At the r2SCAN+rVV10 level, Tl6Cd2Br3Cl7 in Pm shows a unit-cell volume of 513.4 Å³, a number of atoms in the cell of 18 and a volume per atom of 28.52 Å³.
According to HSE06 hybrid DFT, Mg3Co2Sc2O8 in Fmmm has a unit-cell volume (60 atoms) of 615.6 Å³.
According to r2SCAN meta-GGA, AgZn4Sn in F-43m has a unit-cell volume of 405.8 Å³ and a number of atoms in the cell of 24.
At the r2SCAN+U level, ScInW2O8 in P-3m1 shows a unit-cell volume (12 atoms) of 215.6 Å³.
According to MACE-MPA-0 (machine-learned potential), Y2ZrP3 in I4/mmm has a unit-cell volume (12 atoms) of 254.0 Å³.
According to r2SCAN meta-GGA, Ga7P4Sb3 in R3m has a unit-cell volume (hexagonal axes) of 998.7 Å³, a number of atoms in the cell of 42 and a volume per atom of 23.78 Å³.
According to r2SCAN+rVV10, (C4H10N2)(C6H6O2) in P-1 has a unit-cell volume of 235.5 Å³ and a number of atoms in the cell of 30.
At the GGA-PBEsol level, Zn4CdS4Se in I-4 shows a unit-cell volume of 416.2 Å³ and a number of formula units Z of 2.
At the r2SCAN meta-GGA level, LiRu2Si2 in I4/mmm shows a unit-cell volume of 156.9 Å³ and a number of atoms in the cell of 10.
According to HSE06 hybrid DFT, InGa2B2Bi5 in R3m has a unit-cell volume (hexagonal axes, 30 atoms) of 852.7 Å³.
According to r2SCAN+D4, LaBi3O4Te2 in C2/m has a unit-cell volume (40 atoms) of 824.4 Å³.
According to r2SCAN meta-GGA, dhcp Gd in P63/mmc has a unit-cell volume (4 atoms) of 137.6 Å³.
At the LAK level, Mg2IrCu3 in R-3m shows a unit-cell volume (hexagonal axes, Z = 3) of 269.2 Å³.
According to r2SCAN meta-GGA, Ta3NbGa2 in Amm2 has a unit-cell volume of 204.5 Å³ and a number of formula units Z of 2.
At the vdW-DF3-opt1 level, TiS3 in Cmcm shows a unit-cell volume (Z = 4) of 293.0 Å³ and a volume per atom of 18.31 Å³.
According to r2SCAN meta-GGA, BeHg2Zn2Se5 in I-4m2 has a unit-cell volume of 479.6 Å³ and a number of atoms in the cell of 20.